Task: estimate the r²SCAN+rVV10 result for trigonal PuBrCl (P3m1).
Answer: wavelength (dip in reflectance) 410 nm and reflectance (dip in reflectance) 8 %

Task: estimate the DFT-r2SCAN result for tetragonal HfNi2ZnAl4 (I4/mmm).
Answer: wavelength (dip in reflectance) 480 nm and reflectance (dip in reflectance) 44 %

Q: What does DFT-r2SCAN give for orthorhombic Hf6RuRh5 (Cmmm)?
A: The wavelength (dip in reflectance) is 520 nm and the reflectance (dip in reflectance) is 32 %.

Task: estimate the DFT-r2SCAN result for Sc4NiPd (F-43m).
Answer: wavelength (dip in reflectance) 630 nm and reflectance (dip in reflectance) 53 %

Task: estimate the DFT-r2SCAN result for Ca2NiZn (P21/m).
Answer: wavelength (dip in reflectance) 470 nm and reflectance (dip in reflectance) 55 %

Q: What does DFT-r2SCAN give for tetragonal MgPt9Ga2 (P4/mmm)?
A: The wavelength (dip in reflectance) is 690 nm and the reflectance (dip in reflectance) is 54 %.

Task: estimate the DFT-r2SCAN result for tetragonal PdAuGa4 (P4/mmm).
Answer: wavelength (dip in reflectance) 520 nm and reflectance (dip in reflectance) 53 %

Q: What does DFT-r2SCAN give for rhombohedral CaMg2AgIn4 (R-3m)?
A: The wavelength (dip in reflectance) is 520 nm and the reflectance (dip in reflectance) is 69 %.

Task: estimate the r²SCAN+rVV10 result for cubic YSc6Te8 (Fm-3m).
Answer: wavelength (dip in reflectance) 400 nm and reflectance (dip in reflectance) 24 %

Q: What does DFT-r2SCAN give for rhombohedral Sc8CTe4Se3 (R-3m)?
A: The wavelength (dip in reflectance) is 520 nm and the reflectance (dip in reflectance) is 24 %.

Q: What does DFT-r2SCAN give for cubic PrAg2In (Fm-3m)?
A: The wavelength (dip in reflectance) is 420 nm and the reflectance (dip in reflectance) is 45 %.

Q: What does DFT-r2SCAN give for monoclinic Zr2Ru3Ga2 (C2/m)?
A: The wavelength (dip in reflectance) is 510 nm and the reflectance (dip in reflectance) is 49 %.